compound  space group  case  theory  result
CdZn4Se2Te3  Cm  (010) surface, 4.2 Å film  HSE06  surface electron affinity χ 3.0 eV
CsCaIrCl6  P312  -  r2SCAN+rVV10  electron DOS effective mass 10 m0; NC (300 K) 8.3e+20 per cm³; energy difference between the first and second conduction bands 0.01 eV; effective hole mass 10 m0; hole DOS mass mdh 16 m0; effective density of states for holes at T = 300 K 1.5e+21 per cm³